First-principles data

According to r2SCAN+rVV10, Fm-3m Ag(111) grown on P-3m1 Cs2PtC2(10-10) has a shortest distance across of 3.49 Å and an interface dipole of 2.74 eV.

At the r2SCAN+rVV10 level, P-3m1 TiTe2(0001) grown on R-3 CrI3(0001) shows a shortest distance across of 3.81 Å and an interface dipole of 0.06 eV.

According to r2SCAN+rVV10, I4/mmm WSi2(101) grown on R3m MoS2(0001) has a shortest distance across of 2.74 Å and an interface dipole of 0.00331 eV.

At the r2SCAN+rVV10 level, Fm-3m Rh(110) grown on Pm-3m LaAlO3(110) shows a shortest distance across of 1.99 Å and an interface dipole of 0.03 eV.